Computed values

Crystal, Symmetry, Case, Method, Remark, Result
In6Se7, P21/m, -, r2SCAN+rVV10, -, bulk modulus B0 42 GPa
TiSb3S8, R-3m, -, r2SCAN+rVV10, -, volume-normalized absorption cross section of a small nanosphere in water (400–700 nm) 7.7 μm²/μm³; volume-normalized absorption cross section of a small nanosphere in water (700–1350 nm) 11 μm²/μm³
IrAsP, P21/c, electrons, r2SCAN + SOC, "The undoped crystal's own electrons and holes change the coefficient by 10 μV/K or more up to 10¹⁸ per cm³ at 900 K, and the second set's often at heavier doping and lower temperature too. Those values hang on the gap, and on giving electrons and holes the same relaxation time. r2SCAN usually makes a gap too narrow. HSE06 gives these bands a gap of 1.30 eV", maximum S²σ/τ at room temperature 4.4 ×10¹⁰ W/(m K² s); maximum S²σ/τ at 600 K 20 ×10¹⁰ W/(m K² s); maximum S²σ/τ at 900 K 37 ×10¹⁰ W/(m K² s)
La6FeCoIn2, I4mm, "(101) surface, ending in Co over La3In and Fe", r²SCAN, -, WF 3.4 eV
Ag2ZnGeTe4, I-4, -, r2SCAN+rVV10, -, magnitude of the Ge quadrupole coupling constant 0.161 MHz; frequency of the uppermost Ge NQR line 0.027 MHz; Vzz(Te) 45.4 ×10²¹ V/m²; EFG asymmetry (Te) 0.31
CaRhPt, Imma, -, r²SCAN, -, second-order elastic constant C44 86.7 GPa; second-order elastic constant C55 85.4 GPa; second-order elastic constant C66 54.4 GPa
tetragonal CoPt(100)/t-ZrO2(100) junction, -, -, r2SCAN+rVV10, -, shortest distance across the interface 1.93 Å; interfacial dipole shift 1.09 eV
ZrVO4, I41md, -, r2SCAN+U, -, Curie point 82 K; magnetic ordering temperature in the mean-field approximation 120 K; Weiss constant θ 120 K; energy span of the magnon dispersion 118 meV; spin stiffness D 156 meV Å²; magnetic exchange stiffness (Aex) 0.92 pJ/m
YLaAl2Si2, P-3m1, -, r²SCAN, doubtful, unscreened plasma energy in the basal plane 2.922 eV
YbCN2, Pnma, -, r²SCAN, -, density-of-states mass of conduction electrons 0.96 m₀; effective density of states at the conduction band edge at room temperature 2.4e+19 per cm³; energy of the next conduction band above the lowest one 0.00 eV; hole effective mass mh* 14 m₀; valence-band density-of-states effective mass 18 m₀; valence-band effective DOS at room temperature 1.9e+21 per cm³
In0.5Mn0.5Pd3, I4/mmm, statistically disordered mixed crystal, r²SCAN, -, average volume per atom 15 Å3/atom
La2AcPuO8, P2/m, -, r²SCAN, -, formation energy relative to the convex hull 43 meV/atom; cohesive energy 6.37 eV atom⁻¹; mass density 7.98 g/cm³; spin-orbit-corrected formation energy per atom -3.302 eV atom⁻¹
MgMnAsO6, P-31c, at 600 K, r2SCAN+U, -, phonon frequency at 50% of cumulative κ_lat (grain size 100 nm) 115 1/cm; phonon frequency at 90% of cumulative κ_lat (grain size 100 nm) 230 1/cm
NaBiO2, C2/c, -, HSE06, -, calculated energy gap 2.0 eV
TmRhSn, P-62m, -, r²SCAN, -, mean Bader atomic volume of thulium 15.1 Å3; mean Bader atomic volume of rhodium 22.9 Å3; mean Bader atomic volume of tin 22.6 Å3
Ba6In2Sn, Immm, -, r²SCAN, -, n(Ba 5p) per atom summed over filled states 6.0; occupied Ba 5p band center relative to the valence band maximum -14.41 eV; n(In 5s) per atom summed over filled states 1.6; occupied In 5s band center relative to the valence band maximum -4.88 eV; n(In 5p) per atom summed over filled states 3.2; occupied In 5p band center relative to the valence band maximum -0.80 eV
β-Ga1.25Al0.75O3/β-Al0.25In0.25Ga1.5O3 heterojunction grown on β-Al0.5Ga1.5O3(001), -, -, a dielectric-dependent hybrid + SOC, -, conduction band lineup (second layer measured from the first layer) -0.658 eV; calculated energy gap of the first layer 5.868 eV; calculated energy gap of the second layer 5.112 eV
CsK2AgO, P4/mmm, -, r2SCAN+rVV10, -, electron effective mass 0.43 m₀
Ag3BS3, C2/c, -, r2SCAN shifted to the HSE06 gap, -, 589 nm refractive index for polarization 3° off the c-axis 2.56; b-axis refractive index at 589 nm 2.81; refractive index n for 589 nm light polarised nearly normal to the b–c plane 2.85
Ca5SnSe6, C2/m, at 600 K, r2SCAN+rVV10, -, phonon frequency at 50% of cumulative κ_lat (grain size 100 nm) 56 1/cm; phonon frequency at 90% of cumulative κ_lat (grain size 100 nm) 138 1/cm
Ba3Zn3In2, Cmcm, -, r²SCAN, -, E_form -0.4 eV atom⁻¹
V2Te3, C2/m, -, r²SCAN, -, antiferromagnetic-to-paramagnetic transition temperature 438 K; magnetic ordering temperature in the mean-field approximation 1120 K; Weiss constant θ -523 K; energy span of the magnon dispersion 434 meV
CSi3, P-4m2, -, LDA, doubtful: it includes the strain energy of another functional's geometry, E_form 0.2 eV atom⁻¹
Al3O3N, R-3m, carbon atom occupying an oxygen lattice site (C_O), r2SCAN with HSE06 band edges, further charges may be stable, transition level (4+/3+) above Ev 0.49 eV; transition level (4+/3+) below Ec 5.37 eV; triple donor level (3+/2+) above Ev 0.91 eV; triple donor level (3+/2+) below Ec 4.94 eV; double donor level (2+/+) above Ev 1.20 eV; double donor level (2+/+) below Ec 4.66 eV